First-principles data

formula	symmetry	theory	energy separation ΔE to the next valence band [eV]
SmPr2Cs3Se6	No. 12	r²SCAN+rVV10	0.00
Sr5Ag2F12	C2/m	DFT-r2SCAN	0.00
monoclinic Ag$_4$AlF$_7$	C2/m, #12	DFT-r2SCAN	0.00
monoclinic HoTm$_5$N$_6$	C2/m, #12	DFT-r2SCAN	0.00
triclinic CdP$_4$O$_{11}$	P$\bar{1}$, #2	DFT-r2SCAN	0.01
monoclinic C$_{12}$H$_{18}$O$_5$	Pc, #7	r²SCAN+rVV10	0.00
tetragonal Y$_2$Pd$_2$O$_5$	P4$_2$/m, #84	DFT-r2SCAN	0.09
orthorhombic K$_2$NaInAs$_2$	Ibam, #72	r²SCAN+rVV10	0.05
tetragonal ZnHfN$_2$	I4$_1$/amd, #141	DFT-r2SCAN	0.00
hexagonal KPbSb	P6$_3$mc, #186	r²SCAN+rVV10	0.53
monoclinic CsI$_4$	P2$_1$/c, #14	r²SCAN+rVV10	0.00
monoclinic K$_2$ZnCr$_2$O$_8$·2H$_2$O	C2/c, #15	DFT-r2SCAN	0.00
triclinic RaH$_2$SiP$_4$O$_{14}$	P$\bar{1}$, #2	DFT-r2SCAN	0.05
monoclinic Li$_2$Mg$_5$H$_{12}$	C2/m, #12	DFT-r2SCAN	0.37
cubic CaTiO3	Pm-3m	DFT-r2SCAN	0.00
SrGa4S7	Pmn21	DFT-r2SCAN	0.00
triclinic VP$_2$O$_4$Cl$_7$	P$\bar{1}$, #2	r²SCAN+rVV10	0.00
hydrodresserite (BaAl$_2$(CO$_3$)$_2$(OH)$_4$·3H$_2$O)	-	r²SCAN+rVV10	0.00
monoclinic KNa$_3$MoO$_5$	C2/m, #12	DFT-r2SCAN	0.01
orthorhombic CsAgCl$_2$	-	r²SCAN+rVV10	0.00
triclinic SrLaTa$_2$O$_3$N$_3$	P1, #1	DFT-r2SCAN	0.49
triclinic C$_9$H$_3$BrOS$_2$	P$\bar{1}$, #2	r²SCAN+rVV10	0.05
Bi4Ta2O11	P-1	DFT-r2SCAN	0.01
monoclinic Bi$_3$S$_4$Cl	C2/m, #12	r²SCAN+rVV10	0.90